Computed values

Crystal  Space group  System  Theory  Remark  Result
amorphous Si62N38 at 2.821 g/cm³  -  -  r²SCAN+rVV10  a learned potential made the glass; this method failed its lab check; its conductivities tend to be low  Allen–Feldman thermal conductivity κAF at T = 600 K 1.17 W/mK
Al3.733Y0.267C3  R-3m  random alloy  hybrid DFT (HSE06)  The semilocal gap was 0.06 eV narrower at other k-points than at the end members' valleys, so the gap is too wide by about that  computed fundamental gap including spin–orbit effects 1.83 eV
RhSiSb  R-3m  -  r²SCAN+rVV10  -  total magnetic moment per atom 0.00 μB/atom
ordered Zr0.2Ti0.8Ru  P4/mmm  -  DFT (r2SCAN)  -  density of states at the Fermi level 0.25 per eV per atom
In6Ni4Y  I-42m  -  DFT (r2SCAN)  -  density of states at the Fermi level 0.28 per eV per atom
LaIrSi2  Cmcm  -  DFT (r2SCAN)  -  E_f -1.01 eV/atom
Ca2NiPdZn  Imm2  -  DFT (r2SCAN)  -  EPC constant λ 0.24; relative contribution of the three lowest phonon branches to λ 36 %; superconducting transition temperature 0.00 K; Tc (anisotropic) 0.00 K; phonon-enhanced Sommerfeld coefficient 6.8 mJ/(K² mol of formula units); N(EF) for both spins 0.47 per eV per atom
Sr4NaF10  C2/m  -  r²SCAN shifted to the HSE06 gap  -  refractive index extrapolated to infinite wavelength 1.49; electronic contribution to the dielectric constant 2.21; index of refraction n for 589 nm light 1.51; static electronic birefringence 0.164; optical anisotropy Δn (589 nm) 0.222; Abbe number Vd 18